Calculated properties

BaYCuTe3 (Cmcm, orthorhombic), La replacing Ba (La_{Ba}), Δμ at the growth limit of lowest defect ΔHf by r2SCAN+rVV10 with HSE06 band edges -> formation energy with Fermi level in mid gap 0.40 eV
Mg2GaSbN4 (Pmn2_1, orthorhombic), O replacing N (O_{N}), 2a site at x = 0, y = 0.34, z = 0.13, in equilibrium with the competing phases the host would decompose into by r2SCAN with HSE06 band edges (remark: further charges may be stable) -> formation energy with Fermi level in mid gap 0.91 eV
YSc3Se6 (P2_1/m, monoclinic), Zr replacing Sc (Zr_{Sc}), 2e site, x = 0.71, y = 0.25, z = 0.98, in the growth limit that most favours the defect by r2SCAN with HSE06 band edges -> formation energy with Fermi level in mid gap -0.46 eV
SrZnO2 (Pnma), Li on Zn's site, in the growth that favours it most by r2SCAN with HSE06 band edges (remark: further charges may be stable) -> formation energy with Fermi level in mid gap -0.13 eV
ordered Hf0.75Zr0.25O2 (P1, triclinic), native Hf interstitial (Hf_{i}), Δμ at the growth limit of lowest defect ΔHf by r2SCAN with HSE06 band edges (remark: further charges may be stable) -> formation energy with Fermi level in mid gap 1.38 eV
delafossite copper(I) aluminate (R-3m, rhombohedral), Al-on-Cu antisite defect (Al_{Cu}), Δμ at the growth limit of lowest defect ΔHf by r2SCAN with HSE06 band edges -> formation energy with Fermi level in mid gap 5.41 eV
In2AlSb3 (I-4m2, tetragonal), Si replacing Al (Si_{Al}), Δμ at the growth limit of lowest defect ΔHf by r2SCAN+rVV10 with HSE06 band edges -> formation energy with Fermi level in mid gap 0.89 eV
cadmium germanium nitride (I-42d, tetragonal), Er replacing Cd (Er_{Cd}), assuming phase equilibrium with the bulk decomposition products by r2SCAN with HSE06 band edges -> formation energy with Fermi level in mid gap -0.61 eV
HfSnSi2O7 (C2, monoclinic), Al replacing Si (Al_{Si}), Δμ at the growth limit of lowest defect ΔHf by r2SCAN with HSE06 band edges -> formation energy with Fermi level in mid gap -0.46 eV
Al2CS (P-4m2, tetragonal), Si replacing Al (Si_{Al}), Δμ at the growth limit of lowest defect ΔHf by r2SCAN with HSE06 band edges -> formation energy with Fermi level in mid gap 0.05 eV
BaAgAs (P6_3/mmc, hexagonal), C replacing As (C_{As}), Δμ at the growth limit of lowest defect ΔHf by r2SCAN+rVV10 with HSE06 band edges -> formation energy with Fermi level in mid gap 3.30 eV
H-type lanthanum pyrosilicate, F replacing O (F_{O}), 2i, frac. coords. 0.06 0.98 0.15, growth conditions minimizing the defect's E_form by r2SCAN with HSE06 band edges (remark: further charges may be stable) -> formation energy with Fermi level in mid gap -0.17 eV
WO(P2O7) (C2/m, monoclinic), O vacancy (V_{O}), 8j site at (0.11, 0.26, 0.11), most favorable growth conditions for the defect by r2SCAN+rVV10 with HSE06 band edges (remark: further charges may be stable) -> formation energy with Fermi level in mid gap -0.65 eV
wurtzite-derived magnesium germanium nitride, C replacing N (C_{N}), at (0.1, 0.14, 0.41) on Wyckoff site 4a, growth optimized to form this defect by r2SCAN with HSE06 band edges -> formation energy with Fermi level in mid gap 2.67 eV
SrZrO3 (Pnma), Sr vacancy, in the growth that favours it most by r2SCAN with HSE06 band edges (remark: further charges may be stable) -> formation energy with Fermi level in mid gap 0.57 eV
Ca2Al2Sn2O9 (Pbcn, orthorhombic), Al vacancy (V_{Al}), Δμ at the growth limit of lowest defect ΔHf by r2SCAN with HSE06 band edges (remark: further charges may be stable) -> formation energy with Fermi level in mid gap 5.60 eV